* BiCr2TiO8 (space group Cmmm): r2SCAN+U energy above hull 112 meV/atom, states at Fermi level 0.19 per eV per atom, unenhanced Sommerfeld coefficient 5.5 mJ/(mol K²), density 6.22 g/cm³, formation energy with spin-orbit coupling -2.043 eV/atom
* EuFe2Al8 (space group Pbam): r²SCAN energy above hull 0.0 meV/atom, cohesive energy 3.98 eV/atom, states at Fermi level 0.38 per eV per atom, unenhanced Sommerfeld coefficient 9.9 mJ/(mol K²), density 4.41 g/cm³
* Ti6IrHg (space group Pm-3): r²SCAN energy above hull 16 meV/atom, cohesive energy 4.82 eV/atom, states at Fermi level 0.77 per eV per atom, unenhanced Sommerfeld coefficient 14.48 mJ/(mol K²), density 8.60 g/cm³, formation energy with spin-orbit coupling -0.395 eV/atom
* MnPd2Cu2Au (space group Pmc21): r²SCAN energy above hull 51 meV/atom, cohesive energy 4.01 eV/atom, states at Fermi level 0.28 per eV per atom, unenhanced Sommerfeld coefficient 3.90 mJ/(mol K²), density 11.52 g/cm³, formation energy with spin-orbit coupling -0.239 eV/atom
* Pt3Ag2Au (space group P-3m1): r²SCAN energy above hull 16 meV/atom, cohesive energy 4.41 eV/atom, states at Fermi level 0.40 per eV per atom, unenhanced Sommerfeld coefficient 5.70 mJ/(mol K²), density 17.14 g/cm³, formation energy with spin-orbit coupling -0.036 eV/atom
* BiSc6Se4 (space group Cmcm): r²SCAN energy above hull 45 meV/atom, cohesive energy 4.79 eV/atom, states at Fermi level 0.71 per eV per atom, unenhanced Sommerfeld coefficient 18.5 mJ/(mol K²), density 5.52 g/cm³, formation energy with spin-orbit coupling -1.461 eV/atom
* Ca2Ag4In3 (space group Cmce): r²SCAN energy above hull 45 meV/atom, cohesive energy 2.84 eV/atom, states at Fermi level 0.39 per eV per atom, unenhanced Sommerfeld coefficient 8.28 mJ/(mol K²), density 6.88 g/cm³
* Zr3VFe8 (space group R3m): r²SCAN energy above hull 45 meV/atom, cohesive energy 5.06 eV/atom, states at Fermi level 0.82 per eV per atom, unenhanced Sommerfeld coefficient 23.0 mJ/(mol K²), density 7.42 g/cm³